According to HSE06+D3, copper(I) tetrabromoaluminate in P$\bar{4}$2c has a total magnetic moment per formula unit of 0.00 μB. At the rVV10 level, mercury chromium sulfide in Fd$\bar{3}$m shows a total magnetic moment per formula unit of 6.00 μB. At the DFT (r2SCAN) level, FeNi$_{3}$ in P6$_{3}$/mmc shows a total magnetic moment per formula unit of 5.2 μB. According to r²SCAN+U, In$_{3}$VO$_{7}$ in P2$_{1}$/c has a total magnetic moment per formula unit of 0.00 μB. According to RPBE, RuMnO$_{4}$ in Cmmm (remark: doubtful) has a total magnetic moment per formula unit of 1.67 μB. At the DFT (r2SCAN) level, ZrMn$_{2}$ in P6$_{3}$/mmc shows a total magnetic moment per formula unit of 0.00 μB. At the DFT (r2SCAN) level, La$_{7}$Ga$_{16}$WO$_{36}$ in Cm (remark: the magnetic order is undecided) shows a total magnetic moment per formula unit of 3.0 μB. According to r²SCAN+rVV10, AgAsSe$_{2}$ in R$\bar{3}$m has a total magnetic moment per formula unit of 0.00 μB. According to r²SCAN+rVV10, BeGe$_{2}$P$_{2}$ in P2$_{1}$ has a total magnetic moment per formula unit of 0.00 μB. According to r²SCAN+U, tungsten(VI) oxide in R3 has a total magnetic moment per formula unit of 0.00 μB. At the DFT (PBE) level, U$_{2}$Ir$_{3}$Zn$_{14}$ in R$\bar{3}$m shows a total magnetic moment per formula unit of 0.00 μB. According to r²SCAN+rVV10, L21 Co$_{2}$MnSn has a total magnetic moment per formula unit of 5.18 μB. At the hybrid DFT (HSE06) level, CaRu$_{2}$S$_{2}$O$_{4}$ in C2 (remark: doubtful) shows a total magnetic moment per formula unit of 0.00 μB. At the DFT (r2SCAN) level, Al$_{12}$Hf$_{35}$N$_{25}$ in Amm2 (remark: the magnetic order is undecided) shows a total magnetic moment per formula unit of 1.22 μB. At the hybrid DFT (HSE06) level, MoPt2Se6 in C2/m (remark: another spin order may be lower) shows a total magnetic moment per formula unit of 2.14 μB. According to DFT (r2SCAN), lithium aluminum hexahydride in Pnn2 has a total magnetic moment per formula unit of 0.00 μB. At the DFT (r2SCAN) level, Cs$_{2}$BeGeO$_{4}$ in F$\bar{4}$3m shows a total magnetic moment per formula unit of 0.00 μB. At the r²SCAN+rVV10 level, austenitic Ni$_{2}$MnGa shows a total magnetic moment per formula unit of 4.71 μB. At the DFT (r2SCAN) level, tantalum oxynitride in Pmn2$_{1}$ shows a total magnetic moment per formula unit of 0.00 μB. At the DFT (r2SCAN) level, rubidium diuranate in C2/m shows a total magnetic moment per formula unit of 0.00 μB. At the DFT (r2SCAN) level, Y3Co13B2 in P6/mmm shows a total magnetic moment per formula unit of 17.38 μB. At the DFT (r2SCAN) level, Li$_{3}$CuW$_{2}$O$_{8}$ in R$\bar{3}$m shows a total magnetic moment per formula unit of 0.00 μB. According to DFT (r2SCAN), CoSbAs in P2$_{1}$/c has a total magnetic moment per formula unit of 0.00 μB. According to DFT (r2SCAN), CaCoNiGe$_{2}$ in I$\bar{4}$m2 (remark: other calculations of this phase find no net moment) has a total magnetic moment per formula unit of 1.10 μB.